With r²SCAN, we obtain for sodium niobium oxide (Na₃NbO₄) (C2/m) (temp. 300 K) a median phonon mean free path for heat conduction of 17 nm, a median heat-carrier speed of 3.4 km s⁻¹ and a median lifetime of the phonons responsible for heat conduction of 3.8 ps.
With r²SCAN, we obtain for magnesium zinc tungsten oxide (Mg₂ZnWO₆) (R3) a ΔE_hull of 36 meV atom⁻¹, an atomization energy per atom of 5.47 eV per atom, a density of 6.15 g/cm3 and a SOC-corrected formation energy of -2.473 eV per atom.
With r²SCAN, we obtain for the La-Ir-Rh-Hg compound La₂IrRh₂Hg (C2/m) a density of 12.05 g/cm3, an average nearest-neighbour interatomic distance of 2.861 Å, a cell length a of 9.258 Å, a b of 5.666 Å, a lattice parameter c of 5.466 Å and a β (conventional cell) of 122.6 °.
With r²SCAN, we obtain for the Zn-Ga-Al compound ZnGaAl₄ (Cmcm) an unscreened plasma frequency of 8.40 eV, an RMS Fermi velocity of 11.2 ×10⁵ m/s, a product of electrical resistivity ρ and carrier mean free path λ of 8.17 ×10⁻¹⁶ Ω m², a min. plasma freq. of 8.17 eV, a maximum plasma frequency of 8.69 eV and a ρλ product along the best axis of 7.57 ×10⁻¹⁶ Ω m².
With r²SCAN, we obtain for BaPt(PO₄)₂ (C2/m) a Ba 5p PDOS per atom integrated over occupied states of 6.0, a Ba 5p-band center vs. VBM (occupied states) of -11.05 eV, a Pt 5d PDOS per atom integrated over occupied states of 7.6, a Pt 5d-band center vs. VBM (occupied states) of -3.88 eV, a P 3p PDOS per atom integrated over occupied states of 1.1 and a P 3p-band center vs. VBM (occupied states) of -5.86 eV.
With r²SCAN, we obtain for tungsten rhodium germanide (W₂₃Rh₄₈Ge) (Pm) a density of 14.94 g/cm3, an energy above the lowest-energy combination of other phases of 13 meV atom⁻¹, an atomization energy per atom of 6.49 eV per atom and a density of states at the Fermi level of 0.40 per eV per atom.
With SOGGA, we obtain for CoPt7 (I4/mmm) a mean atomic volume of 14 Å³ per atom.
Calculations on Sc₃Sb₂Te (P6₃/mmc) with r²SCAN+rVV10 yield a modulus of rigidity (G) of 42.9 GPa, a tensile modulus of 107 GPa, a ν of 0.25, a density of 5.55 g/cm3, a B of 71.7 GPa and a universal anisotropic index of 0.39.
Calculations on n-type conduction in silver aluminum selenide (AgAl₅Se₈) (P-42m) with r²SCAN+SOC yield a Seebeck coefficient (1e+18 cm⁻³ doping, 300 K) of -345 uV/K, a Seebeck coefficient (1e+19 cm⁻³ doping, 300 K) of -186 uV/K, a Seebeck coefficient (1e+20 cm⁻³ doping, 300 K) of -98 uV/K and a Seebeck coefficient (1e+21 cm⁻³ doping, 300 K) of -41 uV/K.
Calculations on Cs3GeAsSe5 (P21/c) with r²SCAN+rVV10 yield a Cs 5p PDOS per atom integrated over occupied states of 6.0, a Cs 5p-band center vs. VBM (occupied states) of -7.80 eV, a Ge 4s PDOS per atom integrated over occupied states of 1.3, a Ge 4s-band center vs. VBM (occupied states) of -9.00 eV, a Ge 4p PDOS per atom integrated over occupied states of 2.3 and an As 4s PDOS per atom integrated over occupied states of 1.8.
Calculations on C₈H₂₂Br₂Si₃ (C2/c) with r²SCAN+rVV10 yield a ΔE_hull of 124 meV atom⁻¹, an atomization energy per atom of 3.92 eV per atom and a density of 1.61 g/cm3.
With r²SCAN, we obtain for the Sc-Hf-Ir compound Sc₂HfIr₃ (P4/mmm) a formation energy of -1.1 eV per atom.
With r²SCAN, we obtain for the Mn-Au-Ga compound MnAu₈Ga₂ (C2/m) a Mn 3d PDOS per atom integrated over occupied states of 5.4, a manganese 3d band centre (filled states only, Fermi level at zero) of -3.72 eV, an Au 5d PDOS per atom integrated over occupied states of 9.7, a gold 5d band centre (filled states only, Fermi level at zero) of -4.94 eV, a Ga 4s PDOS per atom integrated over occupied states of 1.4 and a gallium 4s band centre (filled states only, Fermi level at zero) of -6.83 eV.
Calculations on NiPSe₃ (C2/m) (+2.4% (001) biaxial strain) with r²SCAN+rVV10 (remark: not the ground state) yield a lowest optical-branch frequency at the BZ center (negative for an imaginary mode) of 76.24 cm⁻¹.
Calculations on a (001) slab of Zr-Fe-Sn compound Zr₃Fe₄Sn₄ (Pnma) with r²SCAN yield a WF of 4.2 eV.
Calculations on NaSbO₂ (C2/c) with PBEsol yield a compression modulus of 39 GPa.
Calculations on CuScOTe (P4/nmm) with r²SCAN yield a vib. free energy (50 K) of 39 meV atom⁻¹, a vib. free energy (100 K) of 35 meV atom⁻¹, a vib. free energy (200 K) of 16 meV atom⁻¹, a vib. free energy (298 K) of -13 meV atom⁻¹, a vib. free energy (600 K) of -141 meV atom⁻¹ and a vib. free energy (1000 K) of -370 meV atom⁻¹.
Calculations on the Zr-Ti-In compound Zr₂TiIn₃ (Cmmm) with r²SCAN yield a d_NN(Zr–Ti) of 3.05 Å and a d_NN(In–In) of 3.06 Å.
Calculations on cobalt niobium oxide (CoNb₂O₆) (P4₂/mnm) with HSE12 yield a calculated bandgap energy of 3.8 eV.
With r²SCAN, we obtain for BaVO2(PO4) (P21/c) (remark: without LO-TO splitting) a highest-frequency Γ mode without LO–TO splitting of 1123 cm⁻¹.
With r²SCAN+rVV10, we obtain for sodium lanthanum thulium telluride (Na₃La₂TmTe₆) (C2/m) a m_e* at 6° from the ab-plane normal of 0.60 mₑ and an effective mass of electrons in the plane perpendicular to that direction of 0.49 mₑ.
Calculations on scandium cobalt tin germanide (ScCo₄Sn₄Ge₂) (I-42m) with r²SCAN+SOC yield a local orbital moment on Co for spin quantisation along the c axis of 0.013 μB, a Sc orbital magnetic moment (spin quantization axis along a) of -0.001 μB and a Co orbital magnetic moment (spin quantization axis along a) of 0.015 μB.
With r²SCAN+rVV10, we obtain for Sr₈P₅Te (I-4) an interband ε_2 at 0.5 eV of 11, an interband ε_2 at 0.75 eV of 6.3, an interband ε_2 at 1 eV of 1.6, an interband ε_2 at 1.25 eV of 0.49, an interband ε_2 at 1.5 eV of 0.27 and an interband ε_2 at 2 eV of 0.06.
With r²SCAN, we obtain for the Ca-Y-Au-Ga compound CaYAuGa (P4mm) an interband ε_2 at 3 eV of 8.9 and an interband ε_2 at 5 eV of 4.7.
With PBEsol+SOC, we obtain for neodymium copper phosphide (NdCuP₂) (I-4m2) a DOS within ~0.2 eV of E_F of 1.623 states/eV per atom, a maximum spin magnetic moment on a single atom of 2.947 μB and a magnitude of the largest atomic orbital magnetic moment of 2.350 μB.
With HSE06+SOC, we obtain for hole transport in aluminum telluride (AlTe) (P6₃/mmc) a Seebeck coefficient (1e+18 cm⁻³ doping, 600 K) of 504 uV/K, a Seebeck coefficient (1e+19 cm⁻³ doping, 600 K) of 308 uV/K and a Seebeck coefficient (1e+20 cm⁻³ doping, 600 K) of 130 uV/K.
With r²SCAN+SOC, we obtain for SrBiCuOSe2 (P21/m) (remark: The undoped crystal's own electrons and holes change the coefficient by 10 μV/K or more up to 10¹⁸ per cm³ at 600 K and up to 10¹⁹ at 900 K, and the second set's often at heavier doping and lower temperature too. Those values, of which some even have their sign reversed, hang on the gap, and on giving electrons and holes the same relaxation time. r2SCAN usually makes a gap too narrow. HSE06 gives these bands a gap of 1.40 eV) an undoped Seebeck coefficient α at 600 K (scattering rate ∝ DOS) of -686 uV/K and an undoped Seebeck coefficient α at 900 K (scattering rate ∝ DOS) of -470 uV/K.
Calculations on Ba3SrCa4 (Pmn21) with r²SCAN yield a partial DOS of Ba 5d states at E_F per eV and Ba atom of 0.43, a partial DOS of Sr 4d states at E_F per eV and Sr atom of 0.33 and a partial DOS of Ca 3d states at E_F per eV and Ca atom of 0.23.
Calculations on silver scandium indium sulfide (Ag₂ScInS₄) (I-4) with r²SCAN (remark: signs depend on the cell's orientation) yield an ionic contribution to the Pockels coefficient r63 of -2.89 pm/V, an ionic contribution to the Pockels coefficient r41 of -2.76 pm/V, an ionic contribution to the Pockels coefficient r13 of 0.46 pm/V and an ionic contribution to the Pockels coefficient r51 of 0.42 pm/V.
Calculations on the Y-Cu-Au-Zn compound Y₄Cu₂AuZn (R-3m) with r²SCAN yield an ε_1 at 633 nm of -2.0 and an ε″(633 nm) of 8.6.
Calculations on iridium gold antimonide (IrAuSb₄) (P2₁/c) with r²SCAN yield an interband ε_2 at 0.5 eV of 20, an interband ε_2 at 0.75 eV of 25, an interband ε_2 at 1 eV of 21, an interband ε_2 at 1.25 eV of 28, an interband ε_2 at 1.5 eV of 31 and an interband ε_2 at 2 eV of 34.
With r²SCAN, we obtain for Ti3SiC2 on AlSb(001) an interface energy of -0.34 J/m2.